r2SCAN+U gives CoCu₃Cs₂F₁₀ in P-1, no. 2 an effective valence band density of states (300 K) of 3.8e+20 per cm³, a spacing between the uppermost valence band and the next one of like spin of 0.54 eV and an energy separation between the spin-up and spin-down valence-band maxima of 0.24 eV.
DD-r2SCANH with spin-orbit coupling predicts that Ga₂BaTe₄ in Cccm, no. 66 has a computed band gap of 1.19 eV.
r2SCAN predicts that WBaO₄-II has a C46 of -6.3 GPa.
r2SCAN gives Cu₂LaSbAs in P4/nmm, no. 129 a PDOS(EF) of lanthanum 5d orbitals per eV per atom of La of 0.16, a PDOS(EF) of lanthanum 4f orbitals per eV per atom of La of 0.094, a PDOS(EF) of copper 3d orbitals per eV per atom of Cu of 0.069, a PDOS(EF) of antimony 5s orbitals per eV per atom of Sb of 0.005, a PDOS(EF) of antimony 5p orbitals per eV per atom of Sb of 0.12 and a PDOS(EF) of arsenic 4s orbitals per eV per atom of As of 0.028.